DFT results

* ScLaSrO4 (Cmc21), electron carriers: HSE06 + spin-orbit coupling Seebeck coefficient at 600 K (doping 1e+18 per cm³) -602 μV/K, Seebeck coefficient at 600 K (doping 1e+19 per cm³) -405 μV/K, Seebeck coefficient at 600 K (doping 1e+20 per cm³) -222 μV/K, Seebeck coefficient at 600 K (doping 1e+21 per cm³) -90 μV/K